First-principles data

Compound; Space group; Functional; Result
3R-CuInO2; -; r2SCAN shifted to the HSE06 gap; "calculated onset above band gap 1.40 eV; onset of direct absorption at 10 per μm 4.79 eV; direct absorption at 589 nm 0.00 per μm; efficiency of an ideal solar cell 0.5 μm thick by direct absorption 2.6 %"
Fe2PdO5; C2/c, #15; r2SCAN+U shifted to the HSE06 gap; "calculated onset above band gap 0.19 eV; onset of direct absorption at 10 per μm 2.83 eV; direct absorption at 589 nm 1.0 per μm; efficiency of an ideal solar cell 0.5 μm thick by direct absorption 17.9 %"
CaBi2O4; Imma, #74; r2SCAN shifted to the HSE06 gap; "calculated onset above band gap 0.40 eV; onset of direct absorption at 10 per μm 3.13 eV; direct absorption at 589 nm 0.00 per μm; efficiency of an ideal solar cell 0.5 μm thick by direct absorption 6.6 %"
Tl2PbThSe4; P2/m, #10; r2SCAN shifted to the HSE06 gap + SOC; "calculated onset above band gap 0.47 eV; onset of direct absorption at 10 per μm 2.33 eV; direct absorption at 589 nm 6.3 per μm; efficiency of an ideal solar cell 0.5 μm thick by direct absorption 19.9 %"
Sr3InP3; Cmce, #64; r2SCAN+rVV10 shifted to the HSE06 gap; "calculated onset above band gap 0.44 eV; onset of direct absorption at 10 per μm 2.54 eV; direct absorption at 589 nm 2.1 per μm; efficiency of an ideal solar cell 0.5 μm thick by direct absorption 19.4 %"
RbSb; P2_1/c, #14; r2SCAN+rVV10 shifted to the HSE06 gap; "calculated onset above band gap 0.08 eV; onset of direct absorption at 10 per μm 2.08 eV; direct absorption at 589 nm 11 per μm; efficiency of an ideal solar cell 0.5 μm thick by direct absorption 30.7 %"
Ti2IBr3; Pmn21; r2SCAN+U+rVV10 shifted to the HSE06 gap; "calculated onset above band gap 0.18 eV; onset of direct absorption at 10 per μm 3.78 eV; direct absorption at 589 nm 0.00 per μm; efficiency of an ideal solar cell 0.5 μm thick by direct absorption 6.1 %"
K2NiVS4; Fddd, #70; r2SCAN+rVV10 shifted to the HSE06 gap; "calculated onset above band gap 0.15 eV; onset of direct absorption at 10 per μm 2.03 eV; efficiency of an ideal solar cell 0.5 μm thick by direct absorption 19.6 %"